Computed values

* Zn22La3 in I41/amd, tetragonal: r2SCAN+rVV10 volume 16.4 Å³/atom
* CdCuKF6 in Imma, orthorhombic: DFT (r2SCAN) field gradient Vzz (K) -1.04 ×10²¹ V/m², field gradient's asymmetry (K) 0.63, quadrupole coupling size (K) 1.52 MHz, highest NQR line (K) 0.808 MHz, field gradient Vzz (Cu) 6.82 ×10²¹ V/m², field gradient's asymmetry (Cu) 0.03
* CsPbMgCl6 in P312: r2SCAN+rVV10 electron mass (in the ab plane) 2.2 m_e
* Sr2P2S6 in P21/c, S 2p3/2 core level: hybrid DFT (HSE06) binding energy from the valence band top 160.16 eV
* HfBa2S4 in Pnma, orthorhombic: hybrid DFT (HSE06) computed least direct gap 3.35 eV, computed band gap with spin-orbit coupling 3.35 eV, computed least direct gap with spin-orbit coupling 3.35 eV
* ordered Cs0.5K0.5NaSe in P21/m, monoclinic: DFT (LDA) (remark: doubtful: it includes the strain energy of another functional's geometry) formation energy -1.12 eV/atom
* SnGaSr2P in P21/m, monoclinic, recoil-free γ-ray resonance absorption by tin-119: r2SCAN+rVV10 isomer shift against CaSnO3 or SnO2 (Sn) 1.96 mm/s, quadrupole splitting (Sn) -0.61 mm/s, field gradient Vzz (Sn) 6.45 ×10²¹ V/m², field gradient's asymmetry (Sn) 0.93
* ZnBeGe2As4 in I-4, tetragonal: DFT (r2SCAN) volume 21.1 Å³/atom
* In3CuRh4 in P4/mmm, tetragonal: DFT (r2SCAN) electrons per atom (filled shells, In 5p) 2.0, band centre from the Fermi level (filled shells, In 5p) -3.81 eV
* In2Ca3P4 in C2/c, monoclinic: DFT (r2SCAN) electrons per atom (filled shells, In 5s) 1.0, band centre from the valence band top (filled shells, In 5s) -6.71 eV, electrons per atom (filled shells, In 5p) 1.9, electrons per atom (filled shells, P 3p) 4.4, band centre from the valence band top (filled shells, P 3p) -2.11 eV
* ZnTiB2O6 in P21/c, monoclinic, V_O, site 4e at 0.06 0.67 0.9: r2SCAN with HSE06 band edges (remark: further charges may be stable) transition level above valence band (+2/+1) 3.46 eV, transition level below conduction band (+2/+1) 0.93 eV, transition level above valence band (+1/0) 3.50 eV, transition level below conduction band (+1/0) 0.89 eV
* Au2SbAsTe2 in Cc, monoclinic, temperature: 600, bands: hse06, carriers: holes, doping: 19: phonons at Γ and the response to a field (r2SCAN+rVV10) static permittivity, as AMSET was given it 36.1, polar phonon's effective energy 14 meV